Simulation summary

Cu4InZr [F-43m] by r2SCAN+rVV10 → enthalpy of formation -0.17 eV/atom
IrPdTiZn [I-4m2] by r2SCAN → modulus of elasticity in shear 82.2 GPa, Young's modulus E 218 GPa, ν 0.33, density 11.9 g/cc, bulk modulus 208 GPa, universal elastic anisotropy index 1.0
AgCl6LiTe [P-31c] by r2SCAN+rVV10 → in-plane (ab) hole effective mass 2.0 mₑ, c-axis hole effective mass 1.4 mₑ
Ca3GeN3 [R-3], (10-11) surface, ending in Ca over N by r2SCAN → outward shift δz of outer Ca atoms with respect to mid-slab -0.15 Å
BiIrO6Sr2 [R-3] by HSE06 → ε∞ 7.92, RI 2.81, optical birefringence 0.054, normal-incidence reflectivity from ε∞ 0.226, high-frequency polarizability α∞ 23.8 Å³ per formula unit
Cl6GeTl2Zn [R-3] by r2SCAN+rVV10 → in-plane (ab) hole effective mass 0.84 mₑ, c-axis hole effective mass 0.94 mₑ
Ag2BaHfSe4 [I222], (001)-oriented surface, 12.7 Å thin film by r2SCAN → surface ionization potential (IP) 5.22 eV
Cl9Cs3CuPb2 [P-3m1] by r2SCAN+rVV10 → first-neighbor distance r(Cu–Cl) 2.43 Å, first-neighbor distance r(Pb–Cl) 2.79 Å, first-neighbor distance r(Cs–Cl) 3.77 Å
CsLaZnTe3 [Cmcm] by r2SCAN+rVV10 → maximum phonon frequency 194 cm-1, ωLO,max at Γ 194 cm-1, arithmetic mean of the phonon frequencies 93 cm-1, TD derived from the average phonon frequency 178 K, max. phononic bandgap width 0 cm-1, zero-point vibrational energy (ZPVE) 17.2 meV per atom
BaCaGa4O8 [Imm2], neutral Ba vacancy, Ba-rich by r2SCAN → defect formation enthalpy ΔHf 10.95 eV
F7MnTlZr [Cmcm] by r2SCAN+U → electric field gradient Vzz at Tl -6.79 ×10²¹ V/m², Tl quadrupolar asymmetry parameter ηQ 0.69, electric field gradient Vzz at Mn -1.47 ×10²¹ V/m², Mn quadrupolar asymmetry parameter ηQ 0.05, magnitude of CQ(Mn) 11.7 MHz, highest Mn NQR frequency 3.52 MHz
AuZn5 [P-62m], P = 5 GPa by HSE06 → wavenumber of the lowest-lying optical phonon at the Brillouin zone centre (negative if imaginary) 96.16 cm-1
CaIr2Si2Sr [P4mm] by PBEsol → wavenumber of the lowest-lying optical phonon at the Brillouin zone centre (negative if imaginary) 113.2 cm-1, ρph(300 K) in the ab plane 41.07 uOhm cm, c-axis electron-phonon resistivity at room temperature 24.19 uOhm cm, λ 0.448, electronic mean free path at room temperature 5.584 nm
F6PbRhTl [P-31c] by r2SCAN → energy above hull (E_hull) 59 meV per atom, energy of cohesion 3.81 eV/atom, density 6.12 g/cc, ΔEf with SOC -2.010 eV/atom
AlGeO5Y [C2/c] by r2SCAN → energy above hull (E_hull) 65 meV per atom, energy of cohesion 6.17 eV/atom, density 4.98 g/cc
Ba6MgHg [I4/mmm] by r2SCAN → density of states N(E) averaged over approximately EF ± 0.2 eV 1.253 states/eV per atom, G_VRH 7.67 GPa, Hill Young's modulus EH 18.82 GPa, C11 21.99 GPa, C12 7.77 GPa, C13 6.96 GPa
CuFe2O14P4 [P2_1/c] by HSE06 → max. abs. magnetic moment per Fe atom (within atomic spheres) 4.07 μB, max. abs. magnetic moment per Cu atom (within atomic spheres) 0.76 μB
Bi2SSe2 [R3m], S vacancy by r2SCAN+rVV10 with HSE06 band edges (remark: further charges may be stable) → free-to-bound emission linewidth at room temperature (hole capture in charge state 0) 0.32 eV
HoRhZn [Pnma] by r2SCAN → stiffness coefficient c11 159 GPa, stiffness coefficient c12 96.7 GPa, stiffness coefficient c13 76.9 GPa, stiffness coefficient c22 137 GPa, stiffness coefficient c23 107 GPa, stiffness coefficient c33 170 GPa
NiCuP [F-43m] by r2SCAN → bulk modulus B 164 GPa
sodalite-type As3Be3ClLi4O12, 300 K by r2SCAN → κL 14 W/m·K, isotope-pure lattice thermal conductivity (LTC) 14 W/m·K, phonon thermal conductivity for a grain size of 100 nm 5.9 W/m·K, lattice thermal diffusivity 6.1 mm²/s, heat capacity at constant volume (Cv) 2.27 MJ/(m³ K), heat-capacity-weighted relative anharmonic linewidth (% of phonon frequency) 1.1
Nb [Pm-3n] by WC → calculated VBM–CBM gap 0.00 eV; vs expt.: Nb (Im-3m): band gap = 0 eV (a metal, no gap)
O3SnTi, neutral Sn vacancy in a sheet, 30-atom host supercell by HSE06 (remark: doubtful) → conduction band minimum below the vacuum level 3.09 eV
TaW3 [Immm], +2% (001) biaxial strain by EAM (force field) → wavenumber of the lowest-lying optical phonon at the Brillouin zone centre (negative if imaginary) 117.5 cm-1